{"formula": "tetragonal CaMgO₄Sr₂", "sg": "I4̄m2", "xc": "hybrid DFT (HSE06)", "calculated energy gap [eV]": 5.13}